## Cs3AgO [No. 148]
DFT (r2SCAN) results
optical permittivity ε_opt: 4.35
min. optical phonon freq.: 8 cm^-1
highest Γ-point phonon frequency including LO–TO splitting: 324 cm^-1
frequency of Ag vibrating in phase with its periodic images: 38 cm^-1

## sulvanite-type Cu3TaS4
DFT (r2SCAN) results
optical permittivity ε_opt: 5.97

## MoO3 [Cmcm]
DFT (r2SCAN) results
optical permittivity ε_opt: 5.19
expt.: MoO3 (Pnma): electronic permittivity = 5.7

## glaserite-type K3TmV2O8
DFT (r2SCAN) results
optical permittivity ε_opt: 3.17
min. optical phonon freq.: 34 cm^-1
highest Γ-point phonon frequency including LO–TO splitting: 1011 cm^-1
width of the negative-permittivity region between 770 and 1250 cm⁻¹: 46 cm^-1

## Na6CdCl8 [No. 225]
DFT (r2SCAN) results
optical permittivity ε_opt: 2.51
frequency of the softest optical mode at the Brillouin-zone center: 72 cm^-1
highest Γ-point phonon frequency including LO–TO splitting: 254 cm^-1

## IrSbAs [P21/c]
DFT (r2SCAN) results
optical permittivity ε_opt: 21.82
frequency of the softest optical mode at the Brillouin-zone center: 81 cm^-1
phonon ω_max: 255 cm^-1

## CsNbB2O6 [No. 8]
DFT (r2SCAN) results
optical permittivity ε_opt: 3.22
frequency of the softest optical mode at the Brillouin-zone center: 55 cm^-1
highest Γ-point phonon frequency including LO–TO splitting: 1494 cm^-1
mean infrared-active phonon frequency: 108 cm^-1

## RbBr3 [No. 166]
DFT (r2SCAN) results
optical permittivity ε_opt: 3.55
frequency of the softest optical mode at the Brillouin-zone center: 50 cm^-1
highest Γ-point phonon frequency including LO–TO splitting: 235 cm^-1

## Ge2Sb2TeSe2S2 [No. 164]
DFT (r2SCAN) results
optical permittivity ε_opt: 28.32

## CaZrF6 [No. 11]
DFT (r2SCAN) results
optical permittivity ε_opt: 2.52
frequency of the softest optical mode at the Brillouin-zone center: 120 cm^-1
highest Γ-point phonon frequency including LO–TO splitting: 629 cm^-1
mean infrared-active phonon frequency: 211 cm^-1

## RbLuS2 [R-3m]
DFT (r2SCAN) results
optical permittivity ε_opt: 4.53
min. optical phonon freq.: 71 cm^-1
phonon ω_max: 295 cm^-1

## Ba3Lu2O5Se [No. 123]
DFT (r2SCAN) results
optical permittivity ε_opt: 4.44
frequency of the softest optical mode at the Brillouin-zone center: 39 cm^-1
highest Γ-point phonon frequency including LO–TO splitting: 738 cm^-1

## Sr2PtTiO6 [No. 87]
DFT (r2SCAN) results
optical permittivity ε_opt: 6.45
min. optical phonon freq.: -28 cm^-1
highest Γ-point phonon frequency including LO–TO splitting: 806 cm^-1
highest principal index of refraction: 2.54
largest principal value of Z*(Ti): 8.12 e

## CdIBr [P3m1]
DFT (r2SCAN) results
optical permittivity ε_opt: 4.30

## CsNbMoO6 [No. 46]
hybrid DFT (HSE06) results
optical permittivity ε_opt: 4.14
frequency of the softest optical mode at the Brillouin-zone center: 44 cm^-1
highest Γ-point phonon frequency including LO–TO splitting: 990 cm^-1

## NaPb2BiTe4 [No. 10]
DFT (r2SCAN) results
optical permittivity ε_opt: 25.02

## cubic Na3SbSe4
DFT (r2SCAN) results
optical permittivity ε_opt: 5.45

## NbICl4 [No. 15]
DFT (r2SCAN) results
optical permittivity ε_opt: 4.86

## RbAlF4 [P4/mbm]
DFT (r2SCAN) results
optical permittivity ε_opt: 2.02
frequency of the softest optical mode at the Brillouin-zone center: 48 cm^-1
highest Γ-point phonon frequency including LO–TO splitting: 777 cm^-1

## LiPaP2 [No. 141]
DFT (r2SCAN) results
optical permittivity ε_opt: 14.47

## LuZrO3F [No. 4]
DFT (r2SCAN) results
optical permittivity ε_opt: 4.04
frequency of the softest optical mode at the Brillouin-zone center: 94 cm^-1
highest Γ-point phonon frequency including LO–TO splitting: 741 cm^-1
mean infrared-active phonon frequency: 233 cm^-1

## ThO(CO3) [No. 38]
hybrid DFT (HSE06) results
optical permittivity ε_opt: 3.66
frequency of the softest optical mode at the Brillouin-zone center: 136 cm^-1
highest Γ-point phonon frequency including LO–TO splitting: 1651 cm^-1

## NaI2F [P-6m2]
DFT (r2SCAN) results
optical permittivity ε_opt: 3.66
frequency of the softest optical mode at the Brillouin-zone center: 55 cm^-1
highest Γ-point phonon frequency including LO–TO splitting: 322 cm^-1
lowest polar phonon frequency: 55 cm^-1
static birefringence: 3.62

## KBiO2 [No. 8]
DFT (r2SCAN) results
optical permittivity ε_opt: 4.56
frequency of the softest optical mode at the Brillouin-zone center: 70 cm^-1
highest Γ-point phonon frequency including LO–TO splitting: 517 cm^-1
mean infrared-active phonon frequency: 99 cm^-1